[TASK] SnZnO2 (space group Pmn21): calculated smallest vertical gap minus fundamental gap at the TASK level = 0.28 eV
[TASK] ZnAg2SiTe4 (space group I-4): calculated smallest vertical gap minus fundamental gap at the TASK level = 0.00 eV
[TASK] Cd2SnSiAs4 (space group I-4): calculated smallest vertical gap minus fundamental gap at the TASK level = 0.00 eV